Computed values

α-scandium / SevenNet-l3i5 (machine-learned potential) / volume of the unit cell 49.43 Å³ / number of atoms in the cell 2 / volume per atom 24.72 Å³
MnRh2Si in I4/mmm, tetragonal / GGA-PBEsol / conventional cell volume (8 atoms) 103.1 Å³ / volume per atom 12.89 Å³
ZrW4Se10 in P-3m1, trigonal / r2SCAN+rVV10 / cell volume (Z = 1) 323.0 Å³
Rb2NbClF6 in Fmm2, orthorhombic / r2SCAN+rVV10 / cell volume V 900.4 Å³ / number of atoms in the cell 40
BaGe6 in Cmcm, orthorhombic / r2SCAN+rVV10 / unit cell volume 636.2 Å³ / number of formula units Z 4
Ta4AlGa3B4 in Cm, monoclinic / MACE-MPA-0 (machine-learned potential) / volume of the conventional unit cell 303.6 Å³ / number of atoms in the cell 24 / volume per atom 12.65 Å³
Eu2NdCd11 in Immm, orthorhombic / PBE+U / unit cell volume 729.4 Å³ / number of formula units Z 2
Ca4P6O19 in P-1, triclinic / r²SCAN / cell volume 747.0 Å³ / number of formula units Z 2
C15 ZrCo2 in Fd-3m, cubic / B3LYP / unit cell volume (24 atoms) 372.7 Å³
ScCu2Al in Fm-3m / GGA-PBEsol / volume of the conventional unit cell (16 atoms) 230.1 Å³
MnFeCo6 in P4/mmm, tetragonal / PET-OMat-S (machine-learned potential) / volume of the conventional unit cell (8 atoms) 87.70 Å³ / volume per atom 10.96 Å³
Ba2ZnGa in P21/m, monoclinic / r²SCAN / unit cell volume 275.5 Å³ / number of atoms in the cell 8
Ca5CdSn3 in Cmcm / r²SCAN / unit cell volume (36 atoms) 1075 Å³
Sc4Ni2PtCu in R-3m, rhombohedral / r²SCAN / volume of the unit cell (hexagonal axes) 395.0 Å³ / number of formula units Z 3
C15 YIr2 in Fd-3m, cubic / r²SCAN / cell volume 428.5 Å³ / number of atoms in the cell 24 / volume per atom 17.85 Å³
Au6LiAg in Cmmm, orthorhombic / GGA-PBEsol / unit cell volume 263.7 Å³ / number of atoms in the cell 16 / volume per atom 16.48 Å³
Cd4S2TeSe in I-42m, tetragonal / Stillinger-Weber (force field) / unit cell volume (16 atoms) 442.7 Å³
Cu2HgSnS4 in I-42m / LDA / unit cell volume 324.6 Å³ / number of atoms in the cell 16 / volume per atom 20.29 Å³
HfZrTa2Si2 in I4mm, tetragonal / PET-MAD-S 1.6 (machine-learned potential) / cell volume (12 atoms) 214.7 Å³
CoMo2S4 in C2/c, monoclinic / r²SCAN / unit-cell volume 899.9 Å³ / number of formula units Z 8
Zr6SeS3 in Amm2, orthorhombic / PET-MAD-S 1.6 (machine-learned potential) / cell volume 408.2 Å³ / number of atoms in the cell 20
Nb2BP in P63/mmc, hexagonal / r2SCAN+SOC / volume of the conventional unit cell (Z = 2) 113.4 Å³ / volume per atom 14.18 Å³
Cu2HgSnS3Te in Cm, monoclinic / PET-OMat-S (machine-learned potential) / volume of the conventional unit cell (16 atoms) 383.7 Å³
Ca3Y3Ir4Ge2Si4 in Amm2, orthorhombic / r²SCAN / unit cell volume 627.2 Å³ / number of formula units Z 2
RbTaAs2 in I-42d, tetragonal / PET-MAD-S 1.6 (machine-learned potential) / unit cell volume 561.5 Å³ / number of atoms in the cell 16
HfFe6Ge6 in P6/mmm, hexagonal / r²SCAN / unit cell volume 179.5 Å³ / number of atoms in the cell 13
FeN4 in P-1 / GGA-PBEsol / cell volume (5 atoms) 36.20 Å³
FePt3Ga4 in R3, rhombohedral / r²SCAN / cell volume V (hexagonal axes) 352.8 Å³ / number of formula units Z 3
TaV3Ru6 in P21/m, monoclinic / r²SCAN / cell volume V (Z = 2) 278.6 Å³ / volume per atom 13.93 Å³
LiCuIn2 in F-43m, cubic / revPBE / unit cell volume 318.8 Å³ / number of atoms in the cell 16 / volume per atom 19.93 Å³
SrCaI4 in Cmmm / LDA / unit cell volume 506.0 Å³ / number of formula units Z 2
VCrRu2 in P4/mmm / GGA-PBEsol / volume of the conventional unit cell (Z = 1) 51.96 Å³ / volume per atom 12.99 Å³